First-principles data

Compound & Symmetry & Case & Functional & Remark & Result \\
\hline
P-Cu$_2$MoS$_4$ & - & fluorine-for-sulfur substitution (F$_\text{S}$) & r2SCAN+rVV10 with HSE06 band edges & - & number of unpaired spins in charge state +1 0.00; number of unpaired spins in charge state 0 1 \\
Mg$_3$BN$_3$ & P4/mmm & silicon-for-boron substitution (Si$_\text{B}$) & r2SCAN with HSE06 band edges & further charges may be stable & number of unpaired spins in charge state -1 0.00; number of unpaired spins in charge state -2 1 \\
Sc$_2$Se$_3$ & Fddd & arsenic-for-selenium substitution (As$_\text{Se}$), site 32h at 0.12 0.37 0.21 & r2SCAN with HSE06 band edges & further charges may be stable & number of unpaired spins in charge state 0 1; number of unpaired spins in charge state -1 0.00 \\
SbO$_2$F & Cc & nitrogen-for-oxygen substitution (N$_\text{O}$), site 4a at 0.24 0.38 0.26 & r2SCAN with HSE06 band edges & - & number of unpaired spins in charge state +3 0.00; number of unpaired spins in charge state +2 1; number of unpaired spins in charge state +1 0.00; number of unpaired spins in charge state 0 1; number of unpaired spins in charge state -1 0.00 \\
BiB$_3$O$_6$ & Pca2$_1$ & tin-for-bismuth substitution (Sn$_\text{Bi}$) & r2SCAN with HSE06 band edges & - & number of unpaired spins in charge state +1 0.00; number of unpaired spins in charge state 0 1; number of unpaired spins in charge state -1 0.00 \\
tetragonal BaTiO3 & P4mm & Cu on Ti's site & r2SCAN with HSE06 band edges & further charges may be stable; By its imaginary polar vibration the perfect crystal would distort at 0 K, and these numbers are for the undistorted form & number of unpaired spins in charge state -1 2; number of unpaired spins in charge state -2 1; number of unpaired spins in charge state -3 0.00 \\
C$_9$H$_{10}$N$_4$S$_2$ & P-1 & nitrogen monovacancy (V$_\text{N}$), site 2i at 0.39 0.29 0.87 & r2SCAN+rVV10 with HSE06 band edges & - & number of unpaired spins in charge state +1 0.00; number of unpaired spins in charge state 0 1; number of unpaired spins in charge state -1 0.00 \\
Mg$_2$ZnP$_2$ & P3m1 & antisite phosphorus on the zinc sublattice (P$_\text{Zn}$) & r2SCAN with HSE06 band edges & - & number of unpaired spins in charge state +3 0.00; number of unpaired spins in charge state +1 0.00; number of unpaired spins in charge state -1 0.00; number of unpaired spins in charge state -2 1; number of unpaired spins in charge state -3 0.00 \\
TeO$_2$ & C2/c & tin-for-tellurium substitution (Sn$_\text{Te}$) & r2SCAN+rVV10 with HSE06 band edges & further charges may be stable & number of unpaired spins in charge state 0 0.00; number of unpaired spins in charge state -1 1; number of unpaired spins in charge state -2 0.00 \\
Rb2Na3ReO6 & C2/m & interstitial Na & r2SCAN with HSE06 band edges & further charges may be stable & number of unpaired spins in charge state +1 0.00; number of unpaired spins in charge state 0 1 \\
PtS & P42/mmc & F on S's site & r2SCAN with HSE06 band edges & - & number of unpaired spins in charge state +1 0.00; number of unpaired spins in charge state 0 1 \\
RbAuBr4 & P21/c & Sr on Rb's site & r2SCAN+rVV10 with HSE06 band edges & further charges may be stable & number of unpaired spins in charge state +1 0.00; number of unpaired spins in charge state 0 1 \\